compound  symmetry  system  method  result
Sn6In12Mg  R-3  -  r2SCAN meta-GGA  DOS at EF with SOC 0.46 per eV per atom
MgB2GeO6  R-3  applied [1-100]–[0001] shear of +4.5%  evGW0@r2SCAN  theoretical energy gap 7.9 eV